First-principles data

formula & space group & functional & result \\
\hline
monoclinic Ca$_{2}$CoNi$_{3}$ & No. 12 & r²SCAN & unit cell volume 184.6 Å³; number of atoms in the cell 12 \\
hexagonal ReP$_{2}$ & No. 194 & GGA-PBEsol & unit cell volume 92.43 Å³; number of formula units Z 2 \\
rhombohedral Ga$_{4}$AlN$_{4}$As & No. 160 & GGA-PBEsol & unit-cell volume (hexagonal axes, 30 atoms) 387.7 Å³ \\
monoclinic Hf$_{2}$TaC$_{3}$ & No. 12 & GGA-PBEsol & unit cell volume 141.7 Å³; number of atoms in the cell 12 \\
hexagonal ordered W$_{0.75}$Mo$_{0.25}$C & No. 187 & GGA-PBEsol & volume of the unit cell (8 atoms) 82.04 Å³ \\
zinc oxide & - & r2SCAN+U & unit cell volume 47.24 Å³; number of atoms in the cell 4 \\
MgB3O3(OH)5·5H2O & P-1 & r2SCAN+rVV10 & unit cell volume 480.0 Å³; number of formula units Z 2 \\
monoclinic CuZr$_{2}$ & No. 12 & EAM (force field) & unit cell volume (12 atoms) 234.1 Å³ \\
tetragonal AlRuO$_{4}$ & No. 109 & r2SCAN+rVV10 & unit cell volume 233.0 Å³; number of formula units Z 4 \\
tetragonal CaAgInF$_{6}$ & No. 102 & r²SCAN & volume of the unit cell 284.9 Å³; number of formula units Z 2 \\
bcc aluminum & - & LAK & unit-cell volume (2 atoms) 32.11 Å³ \\
AlNO4 & I-4 & LDA & volume of the conventional unit cell 121.7 Å³; number of atoms in the cell 12 \\
cubic BaTaO$_{3}$ & No. 221 & HSE & unit cell volume (Z = 1) 67.93 Å³ \\
tetragonal CsKOsO$_{4}$ & No. 82 & HSE & conventional cell volume (14 atoms) 371.8 Å³; volume per atom 26.56 Å³ \\
Hf4ZnGa & I422 & PET-MAD-S 1.6 (machine-learned potential) & unit cell volume 233.1 Å³; number of formula units Z 2 \\
tetragonal CoPtSn$_{4}$ & No. 123 & r²SCAN & volume of the conventional unit cell 125.8 Å³; number of atoms in the cell 6; volume per atom 20.96 Å³ \\
orthorhombic PbCd$_{2}$STe$_{2}$ & No. 44 & GGA-PBEsol & cell volume 411.3 Å³; number of formula units Z 2 \\
monoclinic TlAsBr$_{3}$ & No. 12 & r2SCAN+rVV10 & unit cell volume 727.6 Å³; number of formula units Z 4 \\
Mg4RhAu2Ag & R-3m & GGA-PBEsol & volume of the conventional unit cell (hexagonal axes, 24 atoms) 397.4 Å³ \\
rhombohedral ordered Mg$_{0.5}$Hg$_{0.5}$Te & No. 166 & PET-MAD-S 1.6 (machine-learned potential) & cell volume (hexagonal axes) 333.7 Å³; number of atoms in the cell 12; volume per atom 27.81 Å³ \\
orthorhombic Ti$_{5}$WRu$_{6}$ & No. 71 & HISS & cell volume (24 atoms) 340.5 Å³ \\
tetragonal TaTi$_{3}$Mo$_{2}$ & No. 123 & MACE-MPA-0 (machine-learned potential) & unit cell volume (6 atoms) 100.8 Å³; volume per atom 16.80 Å³ \\
orthorhombic CrTiO$_{3}$ & No. 65 & r2SCAN+U & cell volume V 218.6 Å³; number of formula units Z 4; volume per atom 10.93 Å³ \\
Tl2Cu3Pd2PtO8 & Pmm2 & r2SCAN+rVV10 & volume of the conventional unit cell (Z = 1) 188.6 Å³; volume per atom 11.79 Å³ \\